{"compound": "2H-MoS₂", "system": "N–Nb defect pair (NS–NbMo)", "method": "HSE06", "binding energy Eb (energy released on pairing) for N(S)[0] + Nb(Mo)[-] + h⁺ -> (N(S)–Nb(Mo))[0] [eV]": 0.31, "binding energy Eb (energy released on pairing) for N(S)[0] + Nb(Mo)[-] -> (N(S)–Nb(Mo))[-] [eV]": 0.04, "binding energy Eb (energy released on pairing) for N(S)[-] + Nb(Mo)[-] -> (N(S)–Nb(Mo))[2-] [eV]": -0.50}
{"compound": "BaRhAuBi₂", "space_group": "P2₁/m, monoclinic", "method": "r²SCAN+rVV10", "real relative permittivity (n² − k²) at 633 nm": -2.5, "ε2 at 633 nm": 14}